Calculated properties

DFT-r2SCAN run on Ba2InOsO6 (barium indium osmium oxide) in Fm-3m finished: E above hull = 0.0 meV atom⁻¹, cohesive energy = 5.39 eV per atom, crystallographic density Dx = 8.03 g cm⁻³, heat of formation with spin-orbit effects included = -2.228 eV per atom
r²SCAN+rVV10 run on C18H12Br5Fe2N6S6 in R3 finished: E above hull = 238 meV atom⁻¹, cohesive energy = 4.79 eV per atom, crystallographic density Dx = 2.31 g cm⁻³
r²SCAN+rVV10 run on Cs2Cu2ThSe4 (cesium copper thorium selenide) in C2/m finished: E above hull = 0.0 meV atom⁻¹, cohesive energy = 4.32 eV per atom, crystallographic density Dx = 6.15 g cm⁻³, heat of formation with spin-orbit effects included = -1.325 eV per atom
DFT-r2SCAN run on palladium diphosphide in C2/c finished: E above hull = 0.0 meV atom⁻¹, cohesive energy = 4.12 eV per atom, crystallographic density Dx = 5.52 g cm⁻³; vs observed: density 5.631 g/cm³ (monoclinic, single crystal, X-ray density, single-crystal X-ray diffraction)
DFT-r2SCAN run on RbTlAgF3 in P21/m finished: E above hull = 48 meV atom⁻¹, cohesive energy = 3.37 eV per atom, crystallographic density Dx = 6.92 g cm⁻³, heat of formation with spin-orbit effects included = -1.963 eV per atom
r²SCAN+U run on MgZnMoO4 (magnesium zinc molybdenum oxide) in Imma finished: E above hull = 17 meV atom⁻¹, crystallographic density Dx = 5.31 g cm⁻³
r²SCAN+U run on CrPaRuO6 (chromium protactinium ruthenium oxide) in P-31c finished: E above hull = 213 meV atom⁻¹, crystallographic density Dx = 7.70 g cm⁻³, heat of formation with spin-orbit effects included = -2.434 eV per atom
r²SCAN+rVV10 run on RbInAl2Br8 in R-3 finished: E above hull = 8 meV atom⁻¹, cohesive energy = 3.25 eV per atom, crystallographic density Dx = 3.65 g cm⁻³
DFT-r2SCAN run on BaIrF6 in R-3m finished: E above hull = 0.0 meV atom⁻¹, cohesive energy = 4.53 eV per atom, crystallographic density Dx = 6.25 g cm⁻³, heat of formation with spin-orbit effects included = -2.750 eV per atom
r²SCAN+rVV10 run on KAgCd2Cl6 (potassium silver cadmium chloride) in C2/c finished: E above hull = 105 meV atom⁻¹, cohesive energy = 2.83 eV per atom, crystallographic density Dx = 3.42 g cm⁻³
r²SCAN+rVV10 run on Rb3AlAs2 in Ibam finished: E above hull = 10 meV atom⁻¹, cohesive energy = 2.70 eV per atom, crystallographic density Dx = 3.57 g cm⁻³
r²SCAN+U+rVV10 run on CeMnBr6 (cerium manganese bromide) in P-31m finished: E above hull = 54 meV atom⁻¹, crystallographic density Dx = 4.27 g cm⁻³
r²SCAN+rVV10 run on FrBeCl3 (francium beryllium chloride) in C2/m finished: E above hull = 0.0 meV atom⁻¹, crystallographic density Dx = 3.92 g cm⁻³, heat of formation with spin-orbit effects included = -2.019 eV per atom
DFT-r2SCAN run on Sr2YInS5 (strontium yttrium indium sulfide) in Cmc2_1 finished: E above hull = 14 meV atom⁻¹, cohesive energy = 4.76 eV per atom, crystallographic density Dx = 4.07 g cm⁻³
r²SCAN+U run on SrFe2AmO6 (strontium iron americium oxide) in Pmn2_1 finished: E above hull = 43 meV atom⁻¹, crystallographic density Dx = 7.56 g cm⁻³, heat of formation with spin-orbit effects included = -2.462 eV per atom
r²SCAN+rVV10 run on K2AgVS4 in Fddd finished: E above hull = 0.0 meV atom⁻¹, cohesive energy = 3.89 eV per atom, crystallographic density Dx = 2.99 g cm⁻³